We ran r2SCAN on Hf2Ru3Ir3 (Pmmm) and found that its mean Bader basin volume (Hf) is 11.2 Å³, its mean Bader basin volume (Ru) is 15.4 Å³ and its mean Bader basin volume (Ir) is 17.7 Å³.

When AgBr2Cl6 (C2/c) is calculated with r2SCAN+rVV10, the mean Bader basin volume (Ag) is 17.8 Å³, the mean Bader basin volume (Br) is 30.2 Å³ and the mean Bader basin volume (Cl) is 28.2 Å³.

We ran r2SCAN on MgZnSi2As4 (I-4) and found that its mean Bader basin volume (Mg) is 6.9 Å³, its mean Bader basin volume (Zn) is 16.2 Å³, its mean Bader basin volume (Si) is 13.6 Å³ and its mean Bader basin volume (As) is 32.3 Å³.

We ran r2SCAN on Ag4Ba3Ge2 (#12) and found that its mean Bader basin volume (Ba) is 28.9 Å³, its mean Bader basin volume (Ag) is 28.8 Å³ and its mean Bader basin volume (Ge) is 31.2 Å³.

When CoZnCuF6 (#15) is calculated with r2SCAN+U, the mean Bader basin volume (Cu) is 9.2 Å³, the mean Bader basin volume (Zn) is 8.6 Å³, the mean Bader basin volume (Co) is 9.1 Å³ and the mean Bader basin volume (F) is 12.6 Å³.

When Nb3HfC4 (#221) is calculated with r2SCAN, the mean Bader basin volume (Hf) is 10.5 Å³, the mean Bader basin volume (Nb) is 11.0 Å³ and the mean Bader basin volume (C) is 12.1 Å³.

We ran r2SCAN on BeBaP2O7 (#2) and found that its mean Bader basin volume (Ba) is 23.6 Å³, its mean Bader basin volume (Be) is 1.4 Å³, its mean Bader basin volume (P) is 2.7 Å³ and its mean Bader basin volume (O) is 15.2 Å³.

When Ti2Ni2Rh2GaAl (P-4m2) is calculated with r2SCAN, the mean Bader basin volume (Ti) is 9.3 Å³, the mean Bader basin volume (Ni) is 14.0 Å³, the mean Bader basin volume (Rh) is 19.9 Å³, the mean Bader basin volume (Ga) is 13.0 Å³ and the mean Bader basin volume (Al) is 7.0 Å³.